{"compound": "a-Al2O3 with a largely disordered Tl metal gate, interfacial oxygen 7 nm⁻²", "method": "r2SCAN", "remark": "a learned potential made the glass; this method failed its lab check", "effective gate work function φ_m,eff [eV]": 5.043}
{"compound": "a-ZrO2 with a Pb3Ba metal gate", "method": "r2SCAN", "remark": "a learned potential made the glass; this method failed a lab check: effective work function on HfO₂", "effective gate work function φ_m,eff [eV]": 3.635}
{"compound": "a-Al2O3 with a crystalline Zr3AlN4 metal gate, interfacial oxygen 7 nm⁻²", "method": "r2SCAN", "remark": "a learned potential made the glass; this method failed its lab check", "effective gate work function φ_m,eff [eV]": 4.424}
{"compound": "a-SiO2 with an In3Pt metal gate", "method": "r2SCAN", "remark": "a learned potential made the glass", "effective gate work function φ_m,eff [eV]": 3.995, "separated-electrode WF [eV]": 4.019, "ideal work of separation with unrelaxed surfaces [J m-2]": 0.073}
{"compound": "crystalline HfTaC2 on amorphous HfSiO4 with 4.5 O/nm² between them", "method": "r2SCAN", "remark": "a learned potential made the glass; this method failed its lab check", "effective gate work function φ_m,eff [eV]": 4.045}
{"compound": "a-HfSiO4 with a crystalline W3ZrN4 metal gate, interfacial oxygen 2 nm⁻²", "method": "r2SCAN", "remark": "a learned potential made the glass; this method failed its lab check", "effective gate work function φ_m,eff [eV]": 5.288}
{"compound": "largely disordered BeRh on amorphous ZrO2 with 4.5 O/nm² between them", "method": "r2SCAN", "remark": "a learned potential made the glass; this method failed its lab check", "effective gate work function φ_m,eff [eV]": 4.312}
{"compound": "a-HfSiO4 with a crystalline Ru metal gate", "method": "r2SCAN", "remark": "a learned potential made the glass; this method failed its lab check", "effective gate work function φ_m,eff [eV]": 4.751}